Task: estimate the PBE force theorem, Monte Carlo result for tetragonal VMnNi2Sb2 (P-4m2) (transition: Curie).
Answer: Curie temperature by the force theorem 512 K